First-principles data

BeZnGe2As4 (space group I-4), -0.5% [110] uniaxial strain
functional: DFT-PBEsol
lowest q = 0 optical phonon frequency ν_opt (minus sign if imaginary): 80.63 cm^-1

Sc3Pd2Zn intermetallic (space group P4/mmm)
functional: DFT-r2SCAN
lowest q = 0 optical phonon frequency ν_opt (minus sign if imaginary): 85.75 cm^-1

LaGe5 (lanthanum germanide) (space group Immm), (100) in-plane biaxial strain of +2.25%
functional: DFT-r2SCAN
lowest q = 0 optical phonon frequency ν_opt (minus sign if imaginary): 69.50 cm^-1

ZrS2 (zirconium sulfide) (space group R-3m), at a pressure of 2 GPa
functional: PET-OMAD-S+D3(BJ) (machine-learned potential)
lowest q = 0 optical phonon frequency ν_opt (minus sign if imaginary): 173.6 cm^-1

Na5CuSb2 (space group R-3m)
functional: PET-OMat-S+D3(BJ) (machine-learned potential)
lowest q = 0 optical phonon frequency ν_opt (minus sign if imaginary): 37.40 cm^-1
orientation-averaged phonon thermal conductivity at 300 K: 0.783 W/mK
basal-plane (⊥ c) lattice thermal conductivity at T = 300 K: 0.782 W/mK
κL,c(300 K): 0.785 W/mK
lattice thermal conductivity (κxx + κyy + κzz)/3 at 300 K with one isotope per element: 0.783 W/mK

B2NP (space group Pmn21)
functional: DFT-PBEsol
lowest q = 0 optical phonon frequency ν_opt (minus sign if imaginary): 205.4 cm^-1
orientation-averaged phonon thermal conductivity at 300 K: 81.39 W/mK
lattice thermal conductivity (κxx + κyy + κzz)/3 at 300 K with one isotope per element: 86.53 W/mK

InGaAl2N4 (indium gallium aluminum nitride) (space group I-4)
functional: CHGNet 0.3.0 (machine-learned potential)
lowest q = 0 optical phonon frequency ν_opt (minus sign if imaginary): 163.0 cm^-1

Ta2NbCN2 (space group Pm), under +3% shear between [100] and [010]
functional: DFT-r2SCAN
lowest q = 0 optical phonon frequency ν_opt (minus sign if imaginary): 131.0 cm^-1